First-principles data

## orthorhombic V₃BN [Cmcm]
r2SCAN results
shear modulus: 183 GPa
Young's modulus: 452 GPa

## monoclinic Ca₂MnOsO₆ [P2₁/m]
r2SCAN results
density: 6.18 g/cm³
cohesive energy: 5.58 eV/atom

## cubic K₃Au₃Bi₂ [I4̄3m]
r2SCAN+rVV10 results
density: 7.83 g/cm³
energy above competing phases: 148 meV/atom
cohesive energy: 2.67 eV/atom

## rocksalt AgBr
HSE06 results
theoretical least direct gap: 3.87 eV
experimental value: AgBr (phase not stated): smallest direct gap = 4.44 eV (4.2 K, exciton peak plus binding energy, optical absorption)